- CuSe3 [P4/mmm]: GGA-PBEsol cell volume V 83.53 Å³, number of atoms in the cell 4, volume per atom 20.88 Å³